{"formula": "Fm-3m ZrO2(111) on P-3m1 HfS2(0001)", "xc": "r2SCAN+rVV10", "work of separation [J/m²]": 0.431, "shortest distance across [Å]": 3.28, "interface dipole [eV]": 0.594}
{"formula": "Mg8Pt2Au", "sg": "Immm", "xc": "DFT (r2SCAN)", "interband ε2 (3 eV)": 8.2, "interband ε2 (5 eV)": 3.0}
{"formula": "orthorhombic Al2GeO5", "sg": "#63", "case": "at 300 K", "xc": "DFT (r2SCAN)", "lattice thermal conductivity within one 100 nm grain (a) [W/(m K)]": 6.1, "lattice thermal conductivity within one 100 nm grain (b) [W/(m K)]": 5.3, "lattice thermal conductivity within one 100 nm grain (c) [W/(m K)]": 6.5}
{"formula": "half-Heusler NbIrGe", "case": "mobile electrons", "xc": "r2SCAN + spin-orbit coupling", "remark": "The undoped crystal's own electrons and holes change the coefficient by 10 μV/K or more up to 10¹⁸ per cm³ at 900 K, and the second set's often at heavier doping and lower temperature too. Those values hang on the gap, and on giving electrons and holes the same relaxation time. HSE06 gives these bands a gap of 1.27 eV", "highest power factor over relaxation time (with a coefficient of at least 100 microvolt per K, 600 K) [×10¹⁰ W/(m K² s)]": 19, "highest power factor over relaxation time (with a coefficient of at least 100 microvolt per K, 900 K) [×10¹⁰ W/(m K² s)]": 41}
{"formula": "hexagonal NaMoO2", "sg": "#194", "xc": "r2SCAN+U", "volume [Å³ per atom]": 11.8}
{"formula": "KYMnSe3", "sg": "Cmcm", "xc": "r2SCAN+rVV10", "mean Bader basin volume (K) [Å³]": 21.7, "mean Bader basin volume (Y) [Å³]": 15.1, "mean Bader basin volume (Mn) [Å³]": 14.1, "mean Bader basin volume (Se) [Å³]": 37.6}
{"formula": "cubic ScAgCuIn(110) surface", "sg": "#216", "case": "6.9 Å film", "xc": "r2SCAN+D3(BJ)", "surface energy [J/m²]": 1.56}
{"formula": "tetragonal NiAuSn", "sg": "#139", "xc": "PBEsol+DMFT", "largest lasting moment of a d shell in the paramagnet [μB]": 0.117, "largest instantaneous moment of a d shell [μB]": 0.968, "mass enhancement of the quasiparticles": 1.367}
{"formula": "tetragonal CoNi12Rh3", "sg": "#123", "xc": "DFT (r2SCAN)", "field gradient Vzz (Co) [×10²¹ V/m²]": 4.88, "field gradient's asymmetry (Co)": 0.00, "quadrupole coupling size (Co) [MHz]": 49.5, "highest NQR line (Co) [MHz]": 10.6}
{"formula": "rhombohedral AuF3", "sg": "#167", "xc": "DFT (r2SCAN)", "mean on site force constant (Au) [N/m]": 391, "mean on site force constant (F) [N/m]": 81}
{"formula": "monoclinic CaTiO3", "sg": "#14", "xc": "DFT (r2SCAN)", "electron effective mass [electron masses]": 4.00}
{"formula": "orthorhombic TiNb2Mo3", "sg": "#35", "case": "+1.2% biaxial strain in the (100) plane", "xc": "DFT (r2SCAN)", "remark": "without LO-TO splitting", "highest zone-center phonon [cm⁻¹]": 241}
{"formula": "orthorhombic Ag2GeTe2Se", "sg": "#36", "case": "on the lattice of Ag2GeTe2S", "xc": "hybrid DFT (HSE06)", "calculated band gap [eV]": 0.84}
{"formula": "PbHg3S4", "sg": "P-43m", "xc": "MACE-MPA-0 (machine-learned potential)", "shear modulus (Hill average) [GPa]": 2.97, "Young's modulus (Hill average) [GPa]": 8.69, "elastic constant C11 [GPa]": 46.12, "elastic constant C12 [GPa]": 35.20, "elastic constant C44 [GPa]": 1.93, "Poisson's ratio (Hill average)": 0.463}
{"formula": "orthorhombic BaCaSn", "sg": "#62", "xc": "DFT (r2SCAN)", "electron Frohlich coupling": 0.563, "electron polaron binding [meV]": 8.6, "electron polaron mass [m_e]": 0.32, "hole Frohlich coupling": 0.834, "hole polaron binding [meV]": 13, "hole polaron mass [m_e]": 0.73}
{"formula": "crystalline V3YN4 on amorphous ZrO2 with 7 O/nm² between them", "xc": "r2SCAN with HSE06 band edges", "remark": "a learned potential made the glass; doubtful", "hole barrier [eV]": 2.891}
{"formula": "Ni3Pt12Zn", "sg": "P4/mmm", "xc": "DFT (r2SCAN)", "formation energy [eV per atom]": -0.16}
{"formula": "Ba2Ir4Sn3Sb", "sg": "P-4m2", "case": "119Sn Mössbauer spectrum", "xc": "DFT (r2SCAN)", "mean isomer shift against CaSnO3 or SnO2 [mm/s]": 1.68}
{"formula": "R-3m Cs2O(10-14) on F-43m SiGe(110)", "xc": "r2SCAN+rVV10 with HSE06 band edges", "valence offset (film less substrate) [eV]": -0.612, "conduction offset (film less substrate) [eV]": 0.647}
{"formula": "cubic Th6Cd23", "sg": "#225", "xc": "DFT (r2SCAN)", "magnetisation [T]": 0.036, "spin polarisation at Fermi level [%]": -12}
{"formula": "TaNbGe4", "sg": "C2/m", "xc": "DFT (r2SCAN)", "reflectance (450 nm) [%]": 57, "reflectance (550 nm) [%]": 53, "reflectance (633 nm) [%]": 52, "reflectance (650 nm) [%]": 53}
{"formula": "tetragonal Ba2As", "sg": "#139", "xc": "r2SCAN+rVV10", "shear modulus [GPa]": 17.3, "Young's modulus [GPa]": 43.3, "Poisson ratio": 0.25, "density [g/cm³]": 5.23, "hydrostatic bulk modulus [GPa]": 28.0, "universal anisotropy index": 0.55}
{"formula": "cubic Ru2FeAl", "sg": "#225", "case": "double counting: fixed, kelvin: 600", "xc": "r2SCAN+DMFT at 600 K with a fixed double counting, paramagnetic", "paramagnet's gap by DMFT [eV]": 0.0}
{"formula": "orthorhombic CaNiAs2", "sg": "#63", "xc": "DFT (r2SCAN)", "reflectance (450 nm) [%]": 40, "reflectance (550 nm) [%]": 45, "reflectance (633 nm) [%]": 51, "reflectance (650 nm) [%]": 53}